Computed values

Crystal  Space group  Case  Method  Remark  Specific surface energy [J m⁻²]
MgZn2O3(310) surface  Cmc21  -  r2SCAN+rVV10  -  1.40
Pd7AlGe2  I4/mmm  (100) surface, 8.0 Å film  LDA  doubtful: it includes the strain energy of another functional's geometry  1.71
Ir2Pt6BeSi3(110) surface  Cmmm  -  r²SCAN  -  1.97
LiNiAsO4(010) surface  Imma  -  r2SCAN+U  -  1.28
brownmillerite Ca2MnAlO5(011) surface  -  -  r²SCAN  -  1.43
Sc3Sb2Se(103) surface  Immm  -  r²SCAN  -  0.52
Ga(NO2)(NO3)4  C2  (100) surface  r2SCAN+rVV10  -  0.21
MoF3(11-26) surface  R-3c  -  r²SCAN  may be polar  0.98
Ti5Si3  P63/mcm  (10-12) surface  r²SCAN  -  2.14
Sc2HfPd3Ge3  Amm2  (010) surface, 5.8 Å film  GGA-PBEsol  -  1.92
Ti3Cr3Ge2Si(11-21) surface  P-62m  -  r²SCAN  -  1.98
NiRh4In3(100) surface  Im-3m  -  GGA-PBEsol  -  2.01
Ti6GeSi2  P-62m  (10-10) surface, 11.9 Å film  SG4  doubtful: it includes the strain energy of another functional's geometry  2.62
MgZnAs4(122) surface  P2221  -  r²SCAN  may be polar  0.63
La2AgIn3  P3m1  (11-20) surface, 9.8 Å film  PET-OMAD-S (machine-learned potential)  -  0.87
Fe5Sn(001) surface  C2/m  -  r²SCAN  -  1.85
NaLi2Bi  Fm-3m  (100) surface  r²SCAN  -  0.60
tetragonal double perovskite Sr2GaSbO6(100) surface  -  terminated by 2 O over Sr2GaSbO2  r²SCAN  -  1.42
K2AuAgO4(010) surface  Amm2  6.4-Å-thick slab  LDA  doubtful: it includes the strain energy of another functional's geometry  0.33
LuRuGe(20-21) surface  P-62m  -  r²SCAN  -  1.85
monoclinic N2O4(100) surface  -  -  r2SCAN+rVV10  -  0.10
ScVB4(10-13) surface  P6/mmm  -  GGA-PBEsol  -  3.27
Ti8O15  C2/m  (110) surface  r²SCAN  -  0.78
TmTaB4  P6/mmm  (0001) surface  r²SCAN  -  3.05